Calculated properties

FrK₅Br₆ [C2/m] by r2SCAN+rVV10 => mean atoms-in-molecules (AIM) charge on Fr 0.82 e, mean atoms-in-molecules (AIM) charge on K 0.84 e, mean atoms-in-molecules (AIM) charge on Br -0.84 e
Na₂Cu₂CrTe₄ [C2/m] by r2SCAN => mean atoms-in-molecules (AIM) charge on Na 0.86 e, mean atoms-in-molecules (AIM) charge on Cu 0.17 e, mean atoms-in-molecules (AIM) charge on Cr 1.05 e, mean atoms-in-molecules (AIM) charge on Te -0.78 e
BaLaGa₄ [Immm] by r2SCAN => mean atoms-in-molecules (AIM) charge on Ba 1.20 e, mean atoms-in-molecules (AIM) charge on La 1.49 e, mean atoms-in-molecules (AIM) charge on Ga -0.67 e
Sc₂MgAu₂ [P4/mbm] by r2SCAN => mean atoms-in-molecules (AIM) charge on Sc 1.62 e, mean atoms-in-molecules (AIM) charge on Mg 1.29 e, mean atoms-in-molecules (AIM) charge on Au -2.26 e
Pt12AgSb3 [P4/mmm] by r2SCAN => mean atoms-in-molecules (AIM) charge on Pt -0.30 e, mean atoms-in-molecules (AIM) charge on Ag 0.29 e, mean atoms-in-molecules (AIM) charge on Sb 1.08 e
Sr₂PtRuO₆ [C2/m] by r2SCAN => mean atoms-in-molecules (AIM) charge on Sr 1.62 e, mean atoms-in-molecules (AIM) charge on Pt 1.13 e, mean atoms-in-molecules (AIM) charge on Ru 2.11 e, mean atoms-in-molecules (AIM) charge on O -1.08 e
Y₂FeNiC [P4/mmm] by r2SCAN => mean atoms-in-molecules (AIM) charge on Y 1.66 e, mean atoms-in-molecules (AIM) charge on Fe -0.06 e, mean atoms-in-molecules (AIM) charge on Ni -1.42 e, mean atoms-in-molecules (AIM) charge on C -1.83 e
Ag₆SbF₁₂ [R-3] by r2SCAN => mean atoms-in-molecules (AIM) charge on Ag 0.88 e, mean atoms-in-molecules (AIM) charge on Sb 3.37 e, mean atoms-in-molecules (AIM) charge on F -0.72 e
TlAgHgBr₄ [P2₁/m] by r2SCAN+rVV10 => mean atoms-in-molecules (AIM) charge on Tl 0.71 e, mean atoms-in-molecules (AIM) charge on Ag 0.46 e, mean atoms-in-molecules (AIM) charge on Hg 0.71 e, mean atoms-in-molecules (AIM) charge on Br -0.47 e
AgGaAl [P3m1] by r2SCAN => mean atoms-in-molecules (AIM) charge on Ag -0.61 e, mean atoms-in-molecules (AIM) charge on Ga -0.31 e, mean atoms-in-molecules (AIM) charge on Al 0.92 e
Ca₂YNbO₆ [Pc] by r2SCAN => mean atoms-in-molecules (AIM) charge on Ca 1.58 e, mean atoms-in-molecules (AIM) charge on Y 2.23 e, mean atoms-in-molecules (AIM) charge on Nb 2.86 e, mean atoms-in-molecules (AIM) charge on O -1.38 e
CdSc2Se4 [Fd-3m] by r2SCAN+rVV10 => mean atoms-in-molecules (AIM) charge on Cd 0.87 e, mean atoms-in-molecules (AIM) charge on Sc 1.82 e, mean atoms-in-molecules (AIM) charge on Se -1.13 e